Computed values

Zn2CdS2Se (space group Imm2)
functional: r2SCAN meta-GGA
unit cell volume (Z = 2): 267.9 Å³

Li5TmOs2Al2 intermetallic (space group R-3m)
functional: DFT (PBE)
unit cell volume (hexagonal axes): 511.2 Å³
number of formula units Z: 3